First-principles data

At the DFT-r2SCAN level, the (11-1) surface plane of LiGe (P2/m, no. 10) shows an electron work function of 3.7 eV.